DFT results

Task: estimate the r2SCAN result for monoclinic RhAs₂O₆ (C2/m).
Answer: log moment slope with log volume 0.27 and hydrostatic bulk modulus 160 GPa

Q: What does r2SCAN+rVV10 give for trigonal Ti₂ZrTe₆ (P3̄1m)?
A: The nearest neighbours (Ti–Te) is 2.79 Å and the nearest neighbours (Zr–Te) is 2.87 Å.

Q: What does r2SCAN+rVV10 give for defect chalcopyrite cadmium selenogallate?
A: The mean Bader charge (Cd) is 0.80 e, the mean Bader charge (Ga) is 1.07 e and the mean Bader charge (Se) is -0.74 e.

Q: What does PBEsol give for monoclinic Sn₂SeS₃ (C2)?
A: The highest zone-centre vibration of the computed cell is 340.9 cm⁻¹ and the energy of mixing from SnSe2 and SnS2 in the I-42d structure is 1.167 meV/atom.

Task: estimate the r2SCAN+rVV10 result for tetragonal AlPd₅I₂ (I4/mmm).
Answer: interband ε2 (3 eV) 9.5 and interband ε2 (5 eV) 5.5

Q: What does r2SCAN+rVV10 give for InOAt (Pmmn)?
A: The volume is 25.2 Å³ per atom.

Task: estimate the r2SCAN+rVV10 result for monoclinic SnNpRbTe₃ (P2₁/m).
Answer: field gradient Vzz (Rb) -1.91 ×10²¹ V/m², field gradient's asymmetry (Rb) 0.70, quadrupole coupling size (Rb) 6.18 MHz, highest NQR line (Rb) 3.33 MHz, field gradient Vzz (Sn) -8.89 ×10²¹ V/m² and field gradient's asymmetry (Sn) 0.42

Task: estimate the revTPSS result for MnB4 (P21/c).
Answer: density 4.60 g/cm³ and states at Fermi level 0.03 per eV per atom
In experiments on MnB4 (monoclinic), the density is 4.45 g/cm³ (theoretical density).

Task: estimate the r2SCAN with HSE06 band edges result for a P antisite on the F site in tetragonal ZnSrPF (P4/nmm).
Answer: zero phonon line (hole capture at charge +1) 0.93 eV, relaxation energy (hole capture at charge +1) 0.68 eV, mean phonon energy (hole capture at charge +1) 26 meV, lower bound on the Huang Rhys factor (hole capture at charge +1) 25.8 and classical barrier to nonradiative capture (hole capture at charge +1) 0.02 eV

Task: estimate the r2SCAN and r2SCAN+rVV10 result for tetragonal Ag₂HgI₄ (silver tetraiodomercurate(II)) (P4̄2m).
Answer: highest polar longitudinal frequency 129 cm-1

Task: estimate the r2SCAN result for orthorhombic AlCu (Pnma).
Answer: plasma energy 7.0 eV, root mean square Fermi speed 1.09 ×10⁶ m/s, coupling weighted logarithmic mean phonon energy 18 meV, coupling weighted root mean square phonon energy 24 meV, lambda times mean square phonon energy 160 meV² and phonon energy below which half of lambda lies 17 meV

Q: What does r2SCAN+rVV10 give for triclinic AgBr₇ (P1̄)?
A: The hole mass (at 7° from [110]) is 1.6 m_e, the hole mass (at 17° from [1−1−1]) is 2.6 m_e and the hole mass (at 15° from [1−11]) is 5.2 m_e.